Formula & Theory & Calculated bandgap of WSe$_2$ [eV] \\
\hline
2D heterostructure WSe$_2$/BiTeI & HSE06 with r2SCAN's spin-orbit shift & 1.72 \\